Computed values

[r2SCAN+rVV10] Cs2Ag2CrS4 in Fddd: unit cell volume = 2024 Å³, number of atoms in the cell = 72
[EAM (force field)] Ta4CuAg3Al4 in P2/m (remark: doubtful: it relaxed to a cell whose proportions differ from the given one's by over 8%): unit cell volume = 202.7 Å³, number of atoms in the cell = 12
[r2SCAN+SOC] Rb4MgP2 in R-3m: conventional cell volume (hexagonal axes) = 865.0 Å³, number of atoms in the cell = 21, volume per atom = 41.19 Å³
[DFT (r2SCAN)] Na2Zn3O2Se2 in C2/c: unit cell volume (36 atoms) = 646.6 Å³
[DFT (PBEsol)] LiMgPdSn in F-43m: unit cell volume = 265.9 Å³, number of atoms in the cell = 16
[DFT (r2SCAN)] Y3Ru2Hg in P4/mmm: conventional cell volume (Z = 1) = 129.2 Å³
[SevenNet-0+D3(BJ) (machine-learned potential)] Al2TeSe in P3m1: volume of the conventional unit cell = 434.7 Å³, number of atoms in the cell = 16
[r2SCAN+D4] LiH2I in P21/m: cell volume = 158.3 Å³, number of formula units Z = 2
[DFT (PBEsol)] LiCrSe2 in R-3m: unit cell volume (hexagonal axes, Z = 3) = 213.9 Å³
[DFT (PBEsol)] Os3Al in Fm-3m: volume of the unit cell = 223.3 Å³, number of atoms in the cell = 16
[optB88-vdW] berthierite (FeSb2S4) in Pnma: unit cell volume = 569.8 Å³, number of formula units Z = 4
[DFT (r2SCAN)] Sc2BiAs in P63/mmc: unit cell volume = 189.9 Å³, number of atoms in the cell = 8
[DFT (PBE)] B1 indium nitride: unit-cell volume (8 atoms) = 106.0 Å³
[DFT (PBEsol)] Nb5WCr4 in P4/mmm: conventional cell volume (10 atoms) = 148.2 Å³
[DFT (r2SCAN)] Mn3Nb7O14 in Cmcm: cell volume = 1143 Å³, number of formula units Z = 4
[DFT (PBE)] rock-salt lead selenide: volume of the conventional unit cell (Z = 4) = 240.3 Å³